DFT results

Formula & Space group & Functional & Result \\
\hline
HgReO$_{4}$ (mercury rhenium oxide) & P2$_{1}$/c & r2SCAN+rVV10 & electron mass within layers 2.6 m_e; electron density of states mass 4.7 m_e; effective density of conduction states at 300 K 2.6e+20 per cm³; distance to the next conduction band 0.00 eV; hole mass 3.2 m_e; hole mass within layers 2.8 m_e \\
ordered GeSe$_{0.875}$S$_{0.125}$ & P$\bar{1}$ & r2SCAN+rVV10 & electron mass within layers 1.0 m_e; electron density of states mass 0.70 m_e; effective density of conduction states at 300 K 1.5e+19 per cm³; distance to the next conduction band 0.27 eV; hole mass 1.1 m_e; hole mass within layers 1.5 m_e \\
VBr$_{3}$ (vanadium bromide) & P$\bar{1}$ & r2SCAN+U+rVV10 & electron mass within layers 4.8 m_e; electron density of states mass 3.1 m_e; effective density of conduction states at 300 K 1.4e+20 per cm³; distance to the next conduction band of its spin 0.09 eV; distance to the conduction bottom of the other spin 1.20 eV; hole mass 2.6 m_e \\
CuCd$_{2}$Cl$_{6}$ (copper cadmium chloride) & C2/m & r2SCAN+rVV10 & electron mass within layers 2.2 m_e; electron density of states mass 1.6 m_e; effective density of conduction states at 300 K 4.9e+19 per cm³; distance to the next conduction band of its spin 2.83 eV; distance to the conduction bottom of the other spin 2.84 eV; hole mass 1.8 m_e \\
CaMnI$_{4}$ (calcium manganese iodide) & C2/m & r2SCAN+U+rVV10 & electron mass within layers 0.91 m_e; electron density of states mass 3.8 m_e; effective density of conduction states at 300 K 1.8e+20 per cm³; distance to the next conduction band of its spin 0.20 eV; hole mass 1.0 m_e; hole mass within layers 0.78 m_e \\
YMnCl$_{6}$ (yttrium manganese chloride) & C2 & r2SCAN+U+rVV10 & electron mass within layers 3.6 m_e; electron density of states mass 2.5 m_e; effective density of conduction states at 300 K 9.8e+19 per cm³; distance to the next conduction band of its spin 4.07 eV; distance to the conduction bottom of the other spin 2.71 eV; hole mass 2.1 m_e \\